DFT results

crystal, symmetry, case, functional, remark, result
Ca2Pd4As3, "I-4m2, tetragonal", -, r2SCAN meta-GGA, -, 4d-projected electron count per Pd site in the occupied bands 9.3; barycentre of the filled part of the Pd 4d band referenced to the Fermi energy -3.13 eV; 4s-projected electron count per As site in the occupied bands 1.7; barycentre of the filled part of the As 4s band referenced to the Fermi energy -11.57 eV; 4p-projected electron count per As site in the occupied bands 4.0; barycentre of the filled part of the As 4p band referenced to the Fermi energy -3.61 eV
Fe2Pd3Zn, "P4/mmm, tetragonal", -, v2-sregTM, -, average DOS within approximately ±0.4 eV of the Fermi level 0.602 states/eV per atom; spin polarization around the Fermi energy -56.69 %; largest single-site spin moment (m_max) 3.076 Bohr magnetons
YCo4Ga8, "I4/mmm, tetragonal", -, r2SCAN meta-GGA, -, magnetic moment per atom 0.00 Bohr magnetons per atom
B6P5N, P-62m, -, rVV10, -, electron effective mass 0.21 m_0
GeSi3O8, P3221, "F on O's site, site 6c at 0.06 0.85 0.56", r2SCAN with HSE06 band edges, further charges may be stable, PL band width W(300 K) for hole capture by the -1 state 0.93 eV
TaB2(0001)/rhombohedral InSe(0001), -, -, r2SCAN+rVV10, this method failed a lab check: work of separation, work of separation 1.81 J/m²
PbIn2S4, "Pnma, orthorhombic", -, r2SCAN meta-GGA, -, magnetic moment per atom 0.00 Bohr magnetons per atom
NaMnMoF6, "P-31c, trigonal", -, r2SCAN+U, -, formation energy from the elements -2.89 eV per atom
ThRhP, "F-43m, cubic", -, DFT (PBEsol), doubtful, hole effective mass (harmonic mean over directions) 0.681 m_0
Ba7Ag(BO3)6, "P-1, triclinic", -, r2SCAN meta-GGA, -, J_s 0.024 T
Y6Cu2Zn, "Immm, orthorhombic", -, r2SCAN meta-GGA, -, formation energy from the elements -0.17 eV per atom
HfZr5In4, "P4/mmm, tetragonal", -, r2SCAN meta-GGA, -, EFG tensor eigenvalue V_zz for Hf -9.08 ×10²¹ V/m²; hafnium electric field gradient (EFG) asymmetry parameter 0.00; absolute value of eQV_zz/h at the hafnium nucleus 740 MHz; max. NQR freq. (Hf) 159 MHz